Simulation summary

Task: estimate the HSE06 result for a niobium-on-magnesium antisite in columbite magnesium metaniobate (remark: further charges may be stable).
Answer: zero phonon line (hole capture at charge +2) 3.43 eV, relaxation energy (hole capture at charge +2) 0.84 eV, mean phonon energy (hole capture at charge +2) 92 meV, lower bound on the Huang Rhys factor (hole capture at charge +2) 9.1, classical barrier to nonradiative capture (hole capture at charge +2) 2.00 eV and emission peak if radiative (hole capture at charge +2) 2.59 eV